Simulation summary

We ran r2SCAN+U+rVV10 on the francium iron chloride Fr<sub>3</sub>Fe<sub>2</sub>Cl<sub>9</sub> (P6<sub>3</sub>/mmc) and found that its E<sub>form</sub> is -1.7 eV per atom.

We ran HSE06 hybrid DFT on In<sub>3</sub>AgAu<sub>2</sub>Y<sub>2</sub>Ca (Cm) (remark: doubtful: it includes the strain energy of another functional's geometry) and found that its E<sub>form</sub> is -0.7 eV per atom.

We ran r2SCAN meta-GGA on the Ti-Co-Al compound Ti<sub>4</sub>Co<sub>5</sub>Al (P4/mmm) (remark: doubtful: it includes the strain energy of another functional's geometry) and found that its E<sub>form</sub> is -0.5 eV per atom.

We ran r2SCAN meta-GGA on the calcium iron tantalum nitride CaFeTa<sub>2</sub>N<sub>4</sub> (Cmcm) and found that its E<sub>form</sub> is -1.1 eV per atom.